## TiNbRu2 in Fm-3m
GGA-PBEsol results
min. optical phonon freq. at Γ (imag. as negative): 178.3 cm⁻¹
mean linear thermal expansivity at 300 K: 7.645 ×10⁻⁶ K⁻¹
Grüneisen coefficient at a temperature of 300 K: 2.086
Cp (300 K): 97.64 J/(mol K)
298.15 K entropy: 129.52 J/(mol K)

## NiAs2 in Pbca
r²SCAN results
convex hull distance ΔE_hull: 0.0 meV atom⁻¹
cohesive energy (E_coh): 3.74 eV atom⁻¹
electronic DOS g(EF): 0.14 per eV per atom
Sommerfeld parameter γ from the bare DOS at EF: 1.02 mJ/(mol K²)
theoretical density: 7.20 g cm⁻³
experiment: density = 7.25 g/cm³ (pararammelsbergite)

## K2PdPuO6 in I4/mmm
r²SCAN results
convex hull distance ΔE_hull: 92 meV atom⁻¹
cohesive energy (E_coh): 4.42 eV atom⁻¹
electronic DOS g(EF): 0.30 per eV per atom
Sommerfeld parameter γ from the bare DOS at EF: 7.0 mJ/(mol K²)
theoretical density: 5.75 g cm⁻³
DFT+SOC formation energy: -1.867 eV atom⁻¹

## MgIrNi2C in P4/mmm
PBEsol+DMFT results
Sommerfeld constant: 6.480 mJ/(mol K²)

## ScNi2P2 in P-3m1
PET-OMAD-S (machine-learned potential) results
min. optical phonon freq. at Γ (imag. as negative): 132.4 cm⁻¹
mean linear thermal expansivity at 300 K: 5.211 ×10⁻⁶ K⁻¹
Grüneisen coefficient at a temperature of 300 K: 0.827
Cp (300 K): 109.30 J/(mol K)
298.15 K entropy: 123.25 J/(mol K)

## Nb2MoTe6 in C2/m
r2SCAN+rVV10 results
convex hull distance ΔE_hull: 33 meV atom⁻¹
cohesive energy (E_coh): 4.28 eV atom⁻¹
electronic DOS g(EF): 0.30 per eV per atom
Sommerfeld parameter γ from the bare DOS at EF: 6.30 mJ/(mol K²)
theoretical density: 7.18 g cm⁻³
DFT+SOC formation energy: -0.430 eV atom⁻¹

## Ca2Yb(BO3)2 in C2/m
r²SCAN results
convex hull distance ΔE_hull: 90 meV atom⁻¹
cohesive energy (E_coh): 6.28 eV atom⁻¹
electronic DOS g(EF): 0.18 per eV per atom
Sommerfeld parameter γ from the bare DOS at EF: 4.7 mJ/(mol K²)
theoretical density: 4.83 g cm⁻³
DFT+SOC formation energy: -3.039 eV atom⁻¹

## TiCuCoAl in F-43m, in the TiIrCoAl lattice
PBEsol+DMFT results
Sommerfeld constant: 12.444 mJ/(mol K²)

## Sr2Rh3PtSb4 in P-4m2
r²SCAN results
convex hull distance ΔE_hull: 32 meV atom⁻¹
cohesive energy (E_coh): 4.37 eV atom⁻¹
electronic DOS g(EF): 0.50 per eV per atom
Sommerfeld parameter γ from the bare DOS at EF: 11.8 mJ/(mol K²)
theoretical density: 8.64 g cm⁻³
DFT+SOC formation energy: -0.780 eV atom⁻¹

## TaRhAl2 in P4/mmm
PBEsol+DMFT results
Sommerfeld constant: 3.212 mJ/(mol K²)

## CsAu3Si in C2/m
r²SCAN results
convex hull distance ΔE_hull: 2 meV atom⁻¹
cohesive energy (E_coh): 3.44 eV atom⁻¹
electronic DOS g(EF): 0.22 per eV per atom
Sommerfeld parameter γ from the bare DOS at EF: 2.65 mJ/(mol K²)
theoretical density: 9.34 g cm⁻³
DFT+SOC formation energy: -0.329 eV atom⁻¹

## NaErSe2 in R-3m
r²SCAN results
vib. entropy (50 K): 18.8 J/(mol K)
vib. entropy (100 K): 58.4 J/(mol K)
vib. entropy (200 K): 116.8 J/(mol K)
vib. entropy (298 K): 154.8 J/(mol K)
vib. entropy (600 K): 223.2 J/(mol K)
vib. entropy (1000 K): 274.0 J/(mol K)

## Ba6IrAg3 in P21/c
r²SCAN results
convex hull distance ΔE_hull: 38 meV atom⁻¹
cohesive energy (E_coh): 3.01 eV atom⁻¹
electronic DOS g(EF): 0.61 per eV per atom
Sommerfeld parameter γ from the bare DOS at EF: 14.3 mJ/(mol K²)
theoretical density: 5.31 g cm⁻³
DFT+SOC formation energy: -0.200 eV atom⁻¹

## Ti3Te in I-4
r²SCAN results
convex hull distance ΔE_hull: 24 meV atom⁻¹
cohesive energy (E_coh): 4.50 eV atom⁻¹
electronic DOS g(EF): 0.70 per eV per atom
Sommerfeld parameter γ from the bare DOS at EF: 6.60 mJ/(mol K²)
theoretical density: 6.13 g cm⁻³
DFT+SOC formation energy: -0.413 eV atom⁻¹

## NbSe4 in P4/mcc
r²SCAN results
convex hull distance ΔE_hull: 49 meV atom⁻¹
cohesive energy (E_coh): 3.91 eV atom⁻¹
electronic DOS g(EF): 0.23 per eV per atom
Sommerfeld parameter γ from the bare DOS at EF: 2.70 mJ/(mol K²)
theoretical density: 5.95 g cm⁻³

## Cu3Ag2Au4 in C2/m
r²SCAN results
convex hull distance ΔE_hull: 49 meV atom⁻¹
cohesive energy (E_coh): 3.47 eV atom⁻¹
electronic DOS g(EF): 0.27 per eV per atom
Sommerfeld parameter γ from the bare DOS at EF: 5.67 mJ/(mol K²)
theoretical density: 14.17 g cm⁻³
DFT+SOC formation energy: -0.022 eV atom⁻¹

## PdAgC2 in R-3m
PBEsol+DMFT results
Sommerfeld constant: 4.876 mJ/(mol K²)

## TlCeFeS3 in Cmcm
r2SCAN+rVV10 results
convex hull distance ΔE_hull: 66 meV atom⁻¹
cohesive energy (E_coh): 4.72 eV atom⁻¹
electronic DOS g(EF): 0.18 per eV per atom
Sommerfeld parameter γ from the bare DOS at EF: 2.64 mJ/(mol K²)
theoretical density: 5.48 g cm⁻³
DFT+SOC formation energy: -1.219 eV atom⁻¹

## ScTiCoNi in F-43m
r²SCAN results
convex hull distance ΔE_hull: 113 meV atom⁻¹
cohesive energy (E_coh): 4.85 eV atom⁻¹
electronic DOS g(EF): 0.97 per eV per atom
Sommerfeld parameter γ from the bare DOS at EF: 9.16 mJ/(mol K²)
theoretical density: 6.01 g cm⁻³

## ScMg2Pt9 in P4/mmm
r²SCAN results
convex hull distance ΔE_hull: 1 meV atom⁻¹
cohesive energy (E_coh): 5.67 eV atom⁻¹
electronic DOS g(EF): 0.81 per eV per atom
Sommerfeld parameter γ from the bare DOS at EF: 22.8 mJ/(mol K²)
theoretical density: 16.68 g cm⁻³
DFT+SOC formation energy: -0.759 eV atom⁻¹

## MgPd6Te2 in P-62m
r²SCAN results
convex hull distance ΔE_hull: 103 meV atom⁻¹
cohesive energy (E_coh): 3.78 eV atom⁻¹
electronic DOS g(EF): 0.40 per eV per atom
Sommerfeld parameter γ from the bare DOS at EF: 8.55 mJ/(mol K²)
theoretical density: 9.82 g cm⁻³
DFT+SOC formation energy: -0.346 eV atom⁻¹

## La3Ir5Al6 in Pmmn
r²SCAN results
convex hull distance ΔE_hull: 65 meV atom⁻¹
cohesive energy (E_coh): 5.80 eV atom⁻¹
electronic DOS g(EF): 0.49 per eV per atom
Sommerfeld parameter γ from the bare DOS at EF: 16.2 mJ/(mol K²)
theoretical density: 9.71 g cm⁻³
DFT+SOC formation energy: -0.862 eV atom⁻¹

## Y3Ga in I-4
r²SCAN results
convex hull distance ΔE_hull: 65 meV atom⁻¹
cohesive energy (E_coh): 4.14 eV atom⁻¹
electronic DOS g(EF): 0.92 per eV per atom
Sommerfeld parameter γ from the bare DOS at EF: 8.68 mJ/(mol K²)
theoretical density: 4.86 g cm⁻³

## UReB4 in Pbam
r²SCAN results
convex hull distance ΔE_hull: 0.0 meV atom⁻¹
electronic DOS g(EF): 0.37 per eV per atom
Sommerfeld parameter γ from the bare DOS at EF: 5.22 mJ/(mol K²)
theoretical density: 12.54 g cm⁻³
DFT+SOC formation energy: -0.595 eV atom⁻¹

## V3Ru4Ge in R-3m
r²SCAN results
convex hull distance ΔE_hull: 2 meV atom⁻¹
cohesive energy (E_coh): 5.76 eV atom⁻¹
electronic DOS g(EF): 0.74 per eV per atom
Sommerfeld parameter γ from the bare DOS at EF: 14.00 mJ/(mol K²)
theoretical density: 9.79 g cm⁻³

## Nb2MoS2Se4 in P3m1, ε_[11-20] = -1.2%, uniaxial
PBEsol+DMFT results
Sommerfeld constant: 16.236 mJ/(mol K²)

## Co3AgRu3 in I4mm
PBEsol+DMFT results
Sommerfeld constant: 77.70 mJ/(mol K²)

## Mg4Rh7Sb6 in Im-3m
r²SCAN results
convex hull distance ΔE_hull: 36 meV atom⁻¹
cohesive energy (E_coh): 4.12 eV atom⁻¹
electronic DOS g(EF): 0.26 per eV per atom
Sommerfeld parameter γ from the bare DOS at EF: 10.5 mJ/(mol K²)
theoretical density: 8.36 g cm⁻³
DFT+SOC formation energy: -0.574 eV atom⁻¹

## Ca6Mg2O in Fm-3m
PET-OMAD-S (machine-learned potential) results
min. optical phonon freq. at Γ (imag. as negative): 53.10 cm⁻¹
mean linear thermal expansivity at 300 K: 20.91 ×10⁻⁶ K⁻¹
Grüneisen coefficient at a temperature of 300 K: 1.265
Cp (300 K): 218.61 J/(mol K)
298.15 K entropy: 312.21 J/(mol K)

## VGe2 in I4/mmm
PBEsol+DMFT results
Sommerfeld constant: 3.630 mJ/(mol K²)

## Ca2MgN2 in P21/c
r²SCAN results
isochoric molar heat capacity at 50 K: 11.0 J/(mol K)
isochoric molar heat capacity at 100 K: 39.5 J/(mol K)
isochoric molar heat capacity at 200 K: 83.0 J/(mol K)
isochoric molar heat capacity at 298 K: 102.0 J/(mol K)
isochoric molar heat capacity at 600 K: 118.5 J/(mol K)
isochoric molar heat capacity at 1000 K: 122.5 J/(mol K)

## Hf3Ni4Sb2As2 in I-42m
r²SCAN results
isochoric molar heat capacity at 50 K: 69 J/(mol K)
isochoric molar heat capacity at 100 K: 172 J/(mol K)
isochoric molar heat capacity at 200 K: 241 J/(mol K)
isochoric molar heat capacity at 298 K: 258 J/(mol K)
isochoric molar heat capacity at 600 K: 271 J/(mol K)
isochoric molar heat capacity at 1000 K: 273 J/(mol K)